Simulation summary

## Tl3PrDy2Te6 in C2/m
r²SCAN+rVV10 results
nearest-neighbour bond length d(Dy–Te): 3.08 Å
nearest-neighbour bond length d(Pr–Te): 3.18 Å
nearest-neighbour bond length d(Tl–Te): 3.39 Å

## ZnCa₂BaO₄ in Cmcm
r²SCAN results
nearest-neighbour bond length d(Zn–O): 1.93 Å
nearest-neighbour bond length d(Ca–O): 2.29 Å
nearest-neighbour bond length d(Ba–O): 2.74 Å

## CoNb₅ in Cmmm
r²SCAN results
nearest-neighbour bond length d(Nb–Co): 2.72 Å
first-neighbor distance r(Nb–Nb): 2.76 Å

## AgPd₅P₂ in Immm
r²SCAN results
nearest-neighbour bond length d(Pd–P): 2.29 Å
nearest-neighbour bond length d(Pd–Ag): 2.92 Å